Calculated properties

r²SCAN predicts that Pd5CsAs3 (Cmcm, No. 63) has a unit cell volume of 715.3 Å³, a number of formula units Z of 4 and a volume per atom of 19.87 Å³. r²SCAN predicts that Ga2Ni2Ge (P-3m1, No. 164) has a unit cell volume (5 atoms) of 68.40 Å³.